Compound; Space group; Theory; Remark; Result
BPSe4; I-4; HSE06 with spin–orbit coupling; -; thermoelectric power of the undoped crystal parallel to the a axis at 900 K 254 μV/K
Ti3Pb2O8; C2/m; r2SCAN with spin–orbit coupling; -; "Seebeck coefficient along the most conductive principal axis at 900 K without doping 1008 μV/K; intrinsic thermopower along the second most conductive direction at 900 K -93 μV/K; intrinsic thermopower along the third most conductive direction at 900 K 492 μV/K"
ZnIn4P4S; R3m; r2SCAN with spin–orbit coupling; The undoped crystal's own electrons and holes change the coefficient by 10 μV/K or more up to 10¹⁸ per cm³ at 900 K, and the second set's often at heavier doping and lower temperature too. Those values hang on the gap, and on giving electrons and holes the same relaxation time. r2SCAN usually makes a gap too narrow. HSE06 gives these bands a gap of 1.36 eV; "S (undoped, 600 K) -614 μV/K; S (undoped, 900 K) -404 μV/K"
In4SnS8; R3m; HSE06 with spin–orbit coupling; -; S (undoped, 900 K) -573 μV/K
Ba2Bi2O5; P4/mmm; r2SCAN with spin–orbit coupling; The undoped crystal's own electrons and holes change the coefficient by 10 μV/K or more up to 10²⁰ per cm³ at 300 K, up to 10²⁰ at 600 K and up to 10²⁰ at 900 K, and the second set's often at heavier doping and lower temperature too. Those values, of which some even have their sign reversed, hang on the overlap, and on giving electrons and holes the same relaxation time. r2SCAN can close a real gap. HSE06 gives these bands no gap; "S (undoped, 300 K) -14 μV/K; S (undoped, 600 K) -25 μV/K; S (undoped, 900 K) -33 μV/K"
PdK2Cl4; P4/mmm; r2SCAN with spin–orbit coupling; -; S (undoped, 900 K) -647 μV/K
CrMg2CaN4; Pmn21; r2SCAN with spin–orbit coupling; -; S (undoped, 900 K) -92 μV/K
GaCuTe2; P3m1; r2SCAN with spin–orbit coupling; The undoped crystal's own electrons and holes change the coefficient by 10 μV/K or more up to 10²⁰ per cm³ at 300 K, up to 10²¹ at 600 K and up to 10²¹ at 900 K, and the second set's often at heavier doping and lower temperature too. Those values, of which some even have their sign reversed, hang on the overlap, and on giving electrons and holes the same relaxation time. r2SCAN can close a real gap; "S (undoped, 300 K) -43 μV/K; S (undoped, 600 K) -72 μV/K; S (undoped, 900 K) -80 μV/K"
MoWS4; Cmm2; HSE06 with spin–orbit coupling; -; S (undoped, 900 K) -60 μV/K
WO3; P4/nmm; HSE06 with spin–orbit coupling; -; S (undoped, 900 K) -684 μV/K
HoD3-type SmH3; -; r2SCAN with spin–orbit coupling; The undoped crystal's own electrons and holes change the coefficient by 10 μV/K or more up to 10¹⁸ per cm³ at 300 K, up to 10¹⁹ at 600 K and up to 10¹⁹ at 900 K, and the second set's often at heavier doping and lower temperature too. Those values hang on the gap, and on giving electrons and holes the same relaxation time. r2SCAN usually makes a gap too narrow. In the DFT code and without spin-orbit coupling, HSE06 gives these bands a gap of 0.43 eV; "thermoelectric power of the undoped crystal parallel to the a axis at room temperature 21 μV/K; thermoelectric power of the undoped crystal parallel to the a axis at 600 K 13 μV/K; thermoelectric power of the undoped crystal parallel to the a axis at 900 K 10 μV/K; c-axis Seebeck coefficient α_c (undoped, T = 300 K) 90 μV/K; c-axis Seebeck coefficient α_c (undoped, T = 600 K) 63 μV/K; c-axis Seebeck coefficient α_c (undoped, T = 900 K) 52 μV/K"
MgBi2S4; C2/m; HSE06 with spin–orbit coupling; -; S (undoped, 900 K) -415 μV/K
SnCdAg2Te2Se2; Fmm2; r2SCAN with spin–orbit coupling; The undoped crystal's own electrons and holes change the coefficient by 10 μV/K or more up to 10¹⁹ per cm³ at 300 K, up to 10²⁰ at 600 K and up to 10²⁰ at 900 K, and the second set's often at heavier doping and lower temperature too. Those values, of which some even have their sign reversed, hang on the gap, and on giving electrons and holes the same relaxation time. r2SCAN usually makes a gap too narrow. HSE06 gives these bands a gap of 0.35 eV; "S (undoped, 300 K) -34 μV/K; S (undoped, 600 K) -33 μV/K; S (undoped, 900 K) -37 μV/K"
Cu2MgGeSe4; I-42m; r2SCAN with spin–orbit coupling; The undoped crystal's own electrons and holes change the coefficient by 10 μV/K or more up to 10¹⁸ per cm³ at 600 K and up to 10¹⁹ at 900 K, and the second set's often at heavier doping and lower temperature too. Those values, of which some even have their sign reversed, hang on the gap, and on giving electrons and holes the same relaxation time. r2SCAN usually makes a gap too narrow. HSE06 gives these bands a gap of 1.15 eV; "S (undoped, 300 K) -540 μV/K; S (undoped, 600 K) -250 μV/K; S (undoped, 900 K) -151 μV/K"
Sb4SiTe7; P-3m1; HSE06 with spin–orbit coupling; -; S (undoped, 600 K) 80 μV/K
Sn2P2S6; R-3; r2SCAN with spin–orbit coupling; -; S (undoped, 900 K) -48 μV/K